Computed values

crystal & space group & experiment & method & result \\
\hline
CsTl & Fddd & - & r2SCAN & shear modulus 5.2 GPa; Young's modulus 13.4 GPa; Poisson ratio 0.28; density 5.75 g/cm³; hydrostatic bulk modulus 10.0 GPa; universal anisotropy index 0.71 \\
GeMo$_{7}$S$_{16}$ & Cm & - & r2SCAN+D4 & shear modulus 33 GPa; Young's modulus 82 GPa \\
MgHf4N5 & I4/m & - & r2SCAN & shear modulus 182 GPa; Young's modulus 443 GPa; Poisson ratio 0.21; density 11.8 g/cm³; hydrostatic bulk modulus 258 GPa; universal anisotropy index 0.10 \\
Sr3BiO6 & R-3 & - & r2SCAN & shear modulus 25.6 GPa; Young's modulus 69.7 GPa; Poisson ratio 0.36; density 5.40 g/cm³; hydrostatic bulk modulus 83.8 GPa; universal anisotropy index 0.10 \\
Ba$_{2}$Y$_{2}$O$_{5}$ & Pbam & - & r2SCAN & shear modulus 37 GPa; Young's modulus 97 GPa \\
V$_{6}$CrMn & Amm2 & - & r2SCAN & shear modulus 56.1 GPa; Young's modulus 141 GPa; Poisson ratio 0.26; density 6.61 g/cm³; hydrostatic bulk modulus 94.1 GPa; universal anisotropy index 1.1 \\
Na3Ga(HPO4)(PO4)(OH) & C2/m & - & r2SCAN & shear modulus 32 GPa; Young's modulus 83 GPa \\
DyHg & Pm$\bar{3}$m & - & r2SCAN & shear modulus 29.4 GPa; Young's modulus 78.2 GPa; Poisson ratio 0.33; density 12 g/cm³; hydrostatic bulk modulus 75.8 GPa; universal anisotropy index 0.61 \\
Na$_{2}$Fe$_{3}$Cl$_{8}$ & R$\bar{3}$ & - & r2SCAN+U & shear modulus 11.5 GPa; Young's modulus 30.4 GPa; Poisson ratio 0.32; density 2.74 g/cm³; hydrostatic bulk modulus 28.2 GPa; universal anisotropy index 1.1 \\
MnFeNi$_{6}$ & P4/mmm & - & r2SCAN & shear modulus 97 GPa; Young's modulus 250 GPa \\
vacancy-ordered double perovskite Cs$_{2}$SnCl$_{6}$ & - & - & r2SCAN & shear modulus 7 GPa; Young's modulus 17 GPa \\
LaAsTe & Pnma & - & r2SCAN+D4 & shear modulus 38 GPa; Young's modulus 95 GPa \\
Zr8C3O2 & C2/m & - & r2SCAN & shear modulus 94.5 GPa; Young's modulus 239 GPa; Poisson ratio 0.27; density 6.61 g/cm³; hydrostatic bulk modulus 169 GPa; universal anisotropy index 0.13 \\
La2Pd5Zn4 & Fmmm & - & r2SCAN & shear modulus 35.8 GPa; Young's modulus 96.3 GPa; Poisson ratio 0.35; density 8.52 g/cm³; hydrostatic bulk modulus 103 GPa; universal anisotropy index 0.25 \\
BaCeI$_{4}$ & C2/c & - & r2SCAN+U & shear modulus 11.1 GPa; Young's modulus 28.1 GPa; Poisson ratio 0.27; density 5.13 g/cm³; hydrostatic bulk modulus 19.8 GPa; universal anisotropy index 0.96 \\
YSc$_{2}$Mg$_{5}$ & I4/mmm & - & r2SCAN & shear modulus 30.1 GPa; Young's modulus 74.2 GPa; Poisson ratio 0.23; density 2.60 g/cm³; hydrostatic bulk modulus 46.2 GPa; universal anisotropy index 2.3 \\
SrMg$_{2}$Au$_{2}$In & P$\bar{3}$m1 & - & r2SCAN & shear modulus 24.6 GPa; Young's modulus 63.6 GPa; Poisson ratio 0.29; density 7.62 g/cm³; hydrostatic bulk modulus 47.7 GPa; universal anisotropy index 0.47 \\
ScMnGe2 & Pbam & - & r2SCAN & shear modulus 69.2 GPa; Young's modulus 163 GPa; Poisson ratio 0.18; density 6.10 g/cm³; hydrostatic bulk modulus 81.2 GPa; universal anisotropy index 0.19 \\
WFe$_{14}$Al & P4/mmm & - & r2SCAN & shear modulus 70 GPa \\
CuRuO4 & Cmmm & - & r2SCAN & shear modulus 87 GPa; Young's modulus 229 GPa \\
Ir3AuZn4 & I4/mmm & - & r2SCAN & shear modulus 71.2 GPa; Young's modulus 192 GPa; Poisson ratio 0.34; density 15.4 g/cm³; hydrostatic bulk modulus 206 GPa; universal anisotropy index 1.6 \\
ThBiSb & I4/mmm & - & r2SCAN+rVV10 & shear modulus 36 GPa; Young's modulus 93 GPa \\
La3SnO6 & R-3 & - & r2SCAN+rVV10 & shear modulus 38 GPa; Young's modulus 102 GPa \\
CaAg$_{5}$ & F$\bar{4}$3m & - & r2SCAN & shear modulus 23.9 GPa; Young's modulus 64.9 GPa; Poisson ratio 0.36; density 8.05 g/cm³; hydrostatic bulk modulus 76.8 GPa; universal anisotropy index 0.24 \\
Ba$_{2}$SiTe$_{4}$ & P2$_{1}$ & - & r2SCAN & shear modulus 10 GPa; Young's modulus 26 GPa \\
Ca$_{2}$Zn$_{6}$Si$_{3}$ & P$\bar{6}$2m & - & r2SCAN & shear modulus 49.0 GPa; Young's modulus 120 GPa; Poisson ratio 0.23; density 4.68 g/cm³; hydrostatic bulk modulus 72.7 GPa; universal anisotropy index 0.28 \\
hexagonal FeInO$_{3}$ & - & - & r2SCAN+U & shear modulus 75 GPa; Young's modulus 198 GPa \\
CaAl$_{2}$Si$_{6}$O$_{16}$ & P1 & - & r2SCAN & shear modulus 28.6 GPa; Young's modulus 60.7 GPa; Poisson ratio 0.06; density 2.45 g/cm³; hydrostatic bulk modulus 18.5 GPa; universal anisotropy index 1.7 \\
Sr$_{2}$RhPt & Amm2 & - & r2SCAN & shear modulus 20.4 GPa; Young's modulus 53.7 GPa; Poisson ratio 0.32; density 7.08 g/cm³; hydrostatic bulk modulus 48.7 GPa; universal anisotropy index 0.74 \\
Mn$_{6}$OF$_{11}$ & C2 & - & r2SCAN+U & shear modulus 32.5 GPa; Young's modulus 88.3 GPa; Poisson ratio 0.36; density 4.01 g/cm³; hydrostatic bulk modulus 102 GPa; universal anisotropy index 2.4 \\
ZrNiRhIr & Pmmm & - & r2SCAN & shear modulus 112 GPa; Young's modulus 287 GPa; Poisson ratio 0.29; density 12.6 g/cm³; hydrostatic bulk modulus 223 GPa; universal anisotropy index 0.43 \\
AgGaGeSe$_{4}$ & I$\bar{4}$ & AgGaGeSe4 (tetragonal, I-42d): density 5.389 g/cm³ (calculated from X-ray cell) & r2SCAN+rVV10 & shear modulus 19.5 GPa; Young's modulus 50.2 GPa; Poisson ratio 0.29; density 5.41 g/cm³; hydrostatic bulk modulus 39.1 GPa; universal anisotropy index 1.2 \\